LaOs2Si2B [P4/mmm, No. 123] was studied in DFT (r2SCAN), where its volume of the conventional unit cell equals 94.44 Å³ and its number of formula units Z equals 1.

Within r²SCAN+rVV10, PbInClF2 [P21/m] is found to have a unit cell volume (Z = 2) of 229.4 Å³ and a volume per atom of 22.94 Å³.

MgZnO2 [Pmc21, No. 26] was studied in SevenNet-l3i5 (machine-learned potential), where its unit cell volume equals 98.69 Å³ and its number of formula units Z equals 2.

EuGe16Te31 [P1, No. 1] was studied in HSEsol, where its volume of the unit cell equals 1630 Å³ and its number of atoms in the cell equals 48.

AgGaTi2O6 [P4/mmm] was studied in DFT-PBEsol, where its cell volume V (Z = 1) equals 111.1 Å³.

Within rev-vdW-DF2, PbGeCl2I2 [R-3m] is found to have a unit-cell volume (hexagonal axes) of 599.2 Å³ and a number of formula units Z of 3.

Within BLYP, SnZn3Te4 [P-43m] is found to have a cell volume (Z = 1) of 289.5 Å³.

Within DFT-PBEsol, HgBe3STe3 [Amm2, No. 38] is found to have a unit cell volume of 363.2 Å³, a number of atoms in the cell of 16 and a volume per atom of 22.70 Å³.

V4CrW [P2/m, No. 10] was studied in hybrid DFT (HSE06), where its unit cell volume (Z = 1) equals 79.01 Å³.

Rb2ScO6Cl [Fm-3m, No. 225] was studied in DFT-PBEsol, where its unit-cell volume equals 468.3 Å³ and its number of formula units Z equals 4.

Within MACE-MPA-0 (machine-learned potential), Cs2MnS2 [Ibam, No. 72] is found to have a unit cell volume of 683.2 Å³, a number of atoms in the cell of 20 and a volume per atom of 34.16 Å³.

Within DFT (r2SCAN), AgGa2Si2As5 [P21, No. 4] is found to have a unit cell volume of 448.2 Å³ and a number of formula units Z of 2.

Within r²SCAN+U+rVV10, Bi2Cu3O6 [R-3m, No. 166] is found to have a unit-cell volume (hexagonal axes) of 491.0 Å³ and a number of atoms in the cell of 33.

Within revPBE, GaAlP2 [P3m1, No. 156] is found to have a conventional cell volume of 85.83 Å³ and a number of formula units Z of 1.

InGa2AlP4 [I-4, No. 82] was studied in DFT (r2SCAN), where its unit cell volume equals 345.3 Å³ and its number of formula units Z equals 2.

BaAu2As2 [P21/m, No. 11] was studied in hybrid DFT (HSE06), where its cell volume V equals 230.5 Å³, its number of formula units Z equals 2 and its volume per atom equals 23.05 Å³.

Within DFT (r2SCAN), Ag5CuF6 [P-1, No. 2] is found to have a volume of the unit cell of 166.7 Å³ and a number of formula units Z of 1.

Within DFT (r2SCAN), TlVO3 [Pc, No. 7] is found to have a unit-cell volume (Z = 2) of 175.2 Å³ and a volume per atom of 17.52 Å³.

MgCdGe2As4 [I-4, No. 82] was studied in PET-OMat-S (machine-learned potential), where its unit cell volume equals 415.2 Å³ and its number of atoms in the cell equals 16.

Y4TeSe3At4 [Cm, No. 8] was studied in r²SCAN+D3(BJ), where its unit cell volume equals 862.0 Å³ and its number of formula units Z equals 2.

Pb2Sn4TeSSe4 [Cmmm, No. 65] was studied in DFT (r2SCAN), where its volume of the conventional unit cell equals 686.8 Å³ and its number of atoms in the cell equals 24.

Within r²SCAN+rVV10, ReCu2Cl6 [R-3, No. 148] (remark: not the ground state) is found to have a volume of the conventional unit cell (hexagonal axes) of 572.0 Å³ and a number of formula units Z of 3.

Within DFT (r2SCAN), Hf2CSi [Pmc21, No. 26] is found to have a unit cell volume of 113.1 Å³ and a number of atoms in the cell of 8.

Within DFT (r2SCAN), Ti2Cu3 [I4/mmm, No. 139] is found to have a unit cell volume (10 atoms) of 136.9 Å³.

YSc2AlC [P4/mmm] was studied in DFT-PBEsol, where its volume of the unit cell equals 97.19 Å³ and its number of atoms in the cell equals 5.

Within r²SCAN+U, FeRhO3 [R-3] is found to have a volume of the unit cell (hexagonal axes) of 313.8 Å³ and a number of atoms in the cell of 30.

GeO2 [P6422, No. 181] was studied in rev-vdW-DF2, where its volume of the unit cell (Z = 3) equals 150.0 Å³.

PdNi2Si6 [Fmmm] was studied in DFT-PBEsol, where its unit cell volume equals 503.3 Å³ and its number of formula units Z equals 4.

Within DFT (r2SCAN), NbIr [P4/mmm] is found to have a volume of the conventional unit cell (Z = 1) of 31.68 Å³.

Ti6Al2O [Fm-3m, No. 225] was studied in DFT (r2SCAN), where its unit cell volume (36 atoms) equals 539.6 Å³.

Within SOGGA, NaAgGa2Se4 [I-4, No. 82] is found to have a unit cell volume (16 atoms) of 400.8 Å³.

Within SCAN, Ba3MgTa2O9 [P-3m1] is found to have a unit-cell volume (Z = 1) of 203.8 Å³.